Computed values

Ni-Cu-Zn compound NiCu3Zn (space group Cmmm) | r²SCAN | volume of the unit cell (20 atoms) 230.2 Å³
BiTeI (space group P63mc) | r²SCAN+D3 | volume of the unit cell (6 atoms) 233.3 Å³
powellite (CaMoO4) | GGA-PBEsol | volume of the unit cell (Z = 4) 305.9 Å³
Y-La-Pd-Cu compound YLaPdCu (space group F-43m) | MS1 | volume of the unit cell (Z = 4) 364.2 Å³ | volume per atom 22.76 Å³
beryllium sulfide BeS (space group R3m) | r²SCAN | volume of the unit cell (hexagonal axes) 433.5 Å³ | number of atoms in the cell 30
Tl4MnBr6 (space group Im-3m) | r²SCAN+U+rVV10 | volume of the unit cell 796.8 Å³ | number of formula units Z 2
A15 Ti3Au | PET-OMAD-S (machine-learned potential) | volume of the unit cell (Z = 2) 127.9 Å³ | volume per atom 15.99 Å³
NaNO2 (space group Imm2) | r²SCAN, at 300 K with vibrations | volume of the unit cell 108.2 Å³ | number of atoms in the cell 8
Ag4Sn2S2TeSe3 (space group P1) | PET-OMat-S (machine-learned potential) | volume of the unit cell (12 atoms) 338.8 Å³ | volume per atom 28.23 Å³
Sr4Po3S (space group Pm-3m) | r²SCAN+D3(BJ)-ATM | volume of the unit cell 294.3 Å³ | number of formula units Z 1
Nb-V-Cr compound NbV3Cr4 (space group P4/mmm) | r²SCAN | volume of the unit cell 107.9 Å³ | number of formula units Z 1
SrPt2As2 (space group P4/nmm) | PET-MAD-S 1.6 (machine-learned potential) | volume of the unit cell 200.4 Å³ | number of atoms in the cell 10
vacancy-ordered double perovskite Rb2SnBr6 (space group Fm-3m) | PBE+D3 | volume of the unit cell 1219 Å³ | number of formula units Z 4
niobium tantalum titanium oxide NbTaTi2O8 (space group C222) | r²SCAN | volume of the unit cell 299.1 Å³ | number of atoms in the cell 24
cobalt boride CoB (space group Pm-3m) | GGA-PBEsol | volume of the unit cell (2 atoms) 14.80 Å³ | volume per atom 7.399 Å³
Bi2GaSbTe6 (space group Pm) | DFT-LDA | volume of the unit cell 308.1 Å³ | number of atoms in the cell 10